Calculated properties

## Y2NiAg3 in Pmm2
r2SCAN results
hyperbolic bandwidth: 0.00 eV
avg. Im ε_inter for λ from 800 to 2500 nm: 37

## ordered ScSe0.2S0.8 in R-3m
r2SCAN results
remark: metallic, and in good metals electrons carry most of the heat
κel at 300 K from the Wiedemann–Franz relation: 14 W/(m K)
B/G: 1.87
longitudinal elastic wave velocity (vl): 6.67 km/s
transverse sound velocity: 3.73 km/s
vm: 4.15 km/s
Debye temperature: 469 K
minimum lattice contribution to the thermal conductivity: 1.1 W/(m K)

## fcc Au in Fm-3m, Au-vacancy-assisted migration of Au-site Nb
r2SCAN results
migration energy (Em) for three-dimensional transport: 1.43 eV
highest transition-state energy among solute hops: 1.43 eV
diffusion activation energy Q: 1.79 eV
vacancy formation energy: 0.46 eV
solute–vacancy pair binding energy (negative = repulsive): 0.10 eV

## Ce2Y3PuS6 in C2/m
r2SCAN results
DOS at EF with SOC: 0.60 per eV per atom